Simulation summary

r2SCAN+rVV10 predicts that NdTlS2 (R-3m, No. 166) has a density of 6.20 g/cm³ and an energy above competing phases of -9 meV/atom.

r2SCAN+rVV10 predicts that Sc2OCl (P-3m1, No. 164) has a density of 3.57 g/cm³, an energy above competing phases of 49 meV/atom, a cohesive energy of 5.61 eV/atom and a states at Fermi level of 0.35 per eV per atom.

r2SCAN predicts that KNiO2 (P41212) has a density of 3.56 g/cm³ and a cohesive energy of 4.05 eV/atom.

r2SCAN gives cubic BaZrO3 (Pm-3m) a density of 6.18 g/cm³, an energy above competing phases of -52 meV/atom and a cohesive energy of 6.85 eV/atom. Experiment gives it a density of 6.23 g/cm³ (cubic perovskite, theoretical density).

r2SCAN predicts that MnBaAsF (P4/nmm, No. 129) has a density of 5.44 g/cm³, an energy above competing phases of -36 meV/atom and a cohesive energy of 4.48 eV/atom.

r2SCAN gives NiThSi2 (Cmcm, No. 63) a density of 8.32 g/cm³, an energy above competing phases of -46 meV/atom, a cohesive energy of 5.85 eV/atom and a states at Fermi level of 0.38 per eV per atom.

PBE gives Al3Mo4Tb2B6 (R-3m, No. 166) a density of 7.16 g/cm³, an energy above competing phases of -36 meV/atom and a states at Fermi level of 0.54 per eV per atom.

r2SCAN+rVV10 gives ThTe5 (Cmcm, No. 63) a density of 7.40 g/cm³, an energy above competing phases of 103 meV/atom, a cohesive energy of 3.80 eV/atom and a states at Fermi level of 0.48 per eV per atom.

r2SCAN gives MoTaN2 (Pmmn, No. 59) a density of 12.12 g/cm³, a cohesive energy of 6.70 eV/atom and a states at Fermi level of 0.18 per eV per atom.

PBE gives vacancy-ordered double perovskite SnCs2Cl6 a density of 3.19 g/cm³ and a cohesive energy of 3.03 eV/atom.

r2SCAN+rVV10 gives Pd2Na3RbC4 (P21/m, No. 11) a density of 3.54 g/cm³ and a cohesive energy of 4.38 eV/atom.

PBEsol predicts that CdTi2 (I4/mmm, No. 139) has a density of 6.542 g/cm³, a mean distance to the nearest neighbour of 2.799 Å, a lattice constant a of 2.820 Å, a lattice constant c of 13.29 Å and a mean distance from the Cd site to its 8 nearest neighbours of 2.950 Å. Experiment gives CdTi2 (I4/mmm) a = 2.865, c = 13.42 Å (MoSi2 type).

r2SCAN gives AuCa2N (Cmcm, No. 63) a density of 6.15 g/cm³, an energy above competing phases of -39 meV/atom, a cohesive energy of 4.01 eV/atom and a states at Fermi level of 0.08 per eV per atom.

r2SCAN predicts that Na2SiO2Te (P21, No. 4) has a density of 3.16 g/cm³, an energy above competing phases of 158 meV/atom and a cohesive energy of 4.38 eV/atom.

r2SCAN predicts that MoSc2PtO6 (Cmmm, No. 65) has a density of 6.79 g/cm³, an energy above competing phases of 334 meV/atom and a cohesive energy of 6.10 eV/atom.

r2SCAN+U gives Cr5O4F8 (Cm, No. 8) a density of 4.30 g/cm³, an energy above competing phases of 62 meV/atom and a states at Fermi level of 0.16 per eV per atom.

r2SCAN gives CdAu2La (Fm-3m, No. 225) a density of 11.56 g/cm³, a cohesive energy of 3.66 eV/atom and a states at Fermi level of 0.80 per eV per atom.

r2SCAN predicts that Ti2BiAgO6 (Cm, No. 8) has a density of 7.02 g/cm³, an energy above competing phases of 40 meV/atom and a cohesive energy of 5.48 eV/atom.

r2SCAN+D4 gives PtHf2N2I4 (C2/m) a density of 7.36 g/cm³ and an energy above competing phases of 23 meV/atom.

r2SCAN+rVV10 gives MgSbSe2I (C2/m, No. 12) a density of 5.19 g/cm³, an energy above competing phases of -14 meV/atom and a cohesive energy of 3.12 eV/atom.

PBE predicts that La2OC2N4 (C2/c, No. 15) has a density of 4.89 g/cm³, an energy above competing phases of 23 meV/atom and a cohesive energy of 6.65 eV/atom.

r2SCAN+U+rVV10 predicts that MnNa2O4 (Cmcm, No. 63) has a density of 2.97 g/cm³ and an energy above competing phases of 88 meV/atom.

optB86b-vdW gives GeSb2Te4 (R3m, No. 160) a density of 6.30 g/cm³. In experiments on GeSb2Te4 (stable, layered, R-3m), the density is 6.467 g/cm³ (calculated from lattice parameters).

PBE predicts that ZnK2SiO4 (Pc, No. 7) has a density of 3.20 g/cm³, an energy above competing phases of 6 meV/atom and a cohesive energy of 4.59 eV/atom.

r2SCAN predicts that Pb3MgLi2 (Cmmm, No. 65) has a density of 7.74 g/cm³, an energy above competing phases of 8 meV/atom, a cohesive energy of 2.47 eV/atom and a states at Fermi level of 0.32 per eV per atom.

r2SCAN+rVV10 predicts that Tl5RbS3 (Cm, No. 8) has a density of 7.31 g/cm³ and a cohesive energy of 2.99 eV/atom.

LDA predicts that BeMoHfSi (Amm2, No. 38) has a density of 9.45 g/cm³ and a states at Fermi level of 0.19 per eV per atom.

PBE gives VNa3O4 (Pmn21, No. 31) a density of 2.49 g/cm³, an energy above competing phases of -105 meV/atom and a cohesive energy of 4.81 eV/atom. As measured, VNa3O4 (cubic) has a density of 2.722 g/cm³.

r2SCAN gives Ca3C2O13S2 (P2, No. 3) a density of 2.59 g/cm³, an energy above competing phases of 49 meV/atom and a cohesive energy of 5.41 eV/atom.

r2SCAN predicts that GaZnCo6 (Fm-3m, No. 225) has a density of 8.81 g/cm³, an energy above competing phases of 93 meV/atom, a cohesive energy of 4.05 eV/atom and a states at Fermi level of 1.01 per eV per atom.

r2SCAN+rVV10 gives Zn2BeP2 (P42/nmc, No. 137) a density of 4.19 g/cm³, an energy above competing phases of 74 meV/atom and a cohesive energy of 3.08 eV/atom.

r2SCAN gives AcLaF6 (Pm-3, No. 200) a density of 7.65 g/cm³, an energy above competing phases of 109 meV/atom and a cohesive energy of 6.02 eV/atom.